Simulation summary

| crystal | symmetry | method | energy above hull (E_hull) [meV per atom] | cohesion energy [eV atom⁻¹] | DOS at the Fermi level [per eV per atom] | band value of the electronic specific heat coefficient [mJ/(mol K²)] | theoretical density [g/cm3] |
|---|---|---|---|---|---|---|---|
| cubic Ti2NbV | F-43m, #216 | r2SCAN meta-GGA | 26 | 5.12 | 0.82 | 7.72 | 5.83 |